With r2SCAN+rVV10, we obtain for R-3m Sb2Te3(0001) on P63mc CdSe(0001)A a W_sep of 0.36 J m⁻², a shortest distance across the interface of 3.19 Å and a dipole potential step across the interface of -0.47 eV.